Calculated properties

formula & symmetry & system & theory & remark & result & experiment \\
\hline
Cl2Rb & I4/mmm, No. 139 & - & WC & - & calculated smallest direct gap 2.589 eV & - \\
BaN2Zr & P4/nmm, No. 129 & - & the RPA on formation and cohesion (on r2SCAN's orbitals) & from hcp Zr & formation energy in the random phase approximation -1.41 eV per atom & - \\
orthorhombic Ba2ZnSb2 (010)/trigonal CdAs2O6 (10-12) interface, lattice match 2 & - & - & r2SCAN+rVV10 with HSE06 band edges & - & Ev(Ba2ZnSb2) - Ev(CdAs2O6) 3.71 eV; Ec(Ba2ZnSb2) - Ec(CdAs2O6) 0.104 eV & - \\
cubic LaS (100)/hexagonal WC (10-10) stack & - & - & r2SCAN+rVV10 & - & work of interfacial separation 2.78 J/m²; minimum distance across the interface d_min 2.91 Å; Φ(LaS) − Φ(WC) -3.40 eV & - \\
Cu4S16Zr7 & R3m, No. 160 & chlorine substituting for sulfur (ClS), site 9b at 0.17 0.83 0.02, in the growth that favours it most & r2SCAN with HSE06 band edges & - & formation energy in the +1 charge state with the Fermi level at the valence band maximum -0.85 eV; formation energy in the 0 charge state with the Fermi level at the valence band maximum 0.24 eV & - \\
rocksalt rubidium fluoride & - & - & vdW-DF2 & - & longitudinal acoustic velocity (vL) 3.64 km/s; S-wave velocity VS 2.02 km/s; Debye temperature TD 229 K & longitudinal speed of sound = 3.416 km/s (rock salt, 295 K, Hill average of single-crystal constants, ultrasonic pulse), transverse speed of sound = 1.82 km/s (rock salt, polycrystal), Debye temperature = 216 K (NaCl structure, 298 K, from Debye-Waller factors, X-ray/neutron diffraction or Mossbauer) \\
FLa3O8Si2 & C2/c, No. 15 & at 600 K & r2SCAN & - & lattice thermal conductivity (kL) 1.4 W m-1 K-1; κ_lat without phonon-isotope scattering 1.4 W m-1 K-1; phonon thermal conductivity for a grain size of 100 nm 1.3 W m-1 K-1; thermal diffusivity α (lattice only) 0.53 mm²/s; CV 2.65 MJ/(m³ K); heat-capacity-weighted anharmonic phonon linewidth as a percentage of frequency 5.8 & - \\
ordered ZnGa0.5Al4.5 & P4/mmm, No. 123 & - & r2SCAN & - & CIELAB lightness L* 95; redness (a*) -1; CIELAB b* (+ yellow, − blue) -1; CIE 1976 a,b chroma 2 & - \\
a-Si0.6B0.3Al0.1O1.38N0.28 & - & - & r2SCAN with HSE06's shift & a learned potential made the glass & calculated Tauc optical gap 5.741 eV; index of refraction (n) for 633 nm light 1.577 & - \\
In0.25Al0.6875Ga0.0625P/AlP interface (substrate: GaP(001)) & - & - & HSE06 with spin–orbit coupling & - & Ec(AlP) - Ec(In0.25Al0.6875Ga0.0625P) -0.117 eV; Ev(In0.25Al0.6875Ga0.0625P) - Ev(AlP) 0.295 eV; calculated band gap of In0.25Al0.6875Ga0.0625P 2.03 eV; calculated band gap of AlP 2.20 eV & - \\
Ga2SiTe & I-42d, No. 122 & holes & HSE06 with spin–orbit coupling & - & peak relaxation-time-normalized power factor at 300 K 6.7 ×10¹⁰ W/(m K² s); peak relaxation-time-normalized power factor at 600 K 25 ×10¹⁰ W/(m K² s); peak relaxation-time-normalized power factor at 900 K 52 ×10¹⁰ W/(m K² s) & - \\
Co4Fe3Si & I4/mmm, No. 139 & - & the RPA on formation and cohesion (on r2SCAN's orbitals) & from ferromagnetic hcp Co & formation energy in the random phase approximation -0.19 eV per atom & - \\
Ba2CaTe3 & P-3m1, No. 164 & interstitial calcium (Ca_{i}), in the growth that favours it most & r2SCAN+rVV10 with HSE06 band edges & - & energy of defect formation with the Fermi level at the gap centre 0.27 eV & - \\
Cu2Ni3Se8 & C2/m, No. 12 & - & r2SCAN+rVV10 & - & ρ 6.57 g/cm^3; energy above the convex hull of competing phases 43 meV atom⁻¹; cohesive energy Ec 3.69 eV per atom; Fermi-level density of states 0.40 per eV per atom & - \\
Cs3O8P2Pr & P-3m1, No. 164 & - & r2SCAN & - & me* in the ab plane 0.80 m_e; effective mass of electrons along the crystallographic c axis 0.72 m_e & - \\
SrCaAuP & F-43m & - & PBEsol & without LO-TO splitting & maximum zone-center phonon frequency (no LO-TO splitting) 166 cm⁻¹ & - \\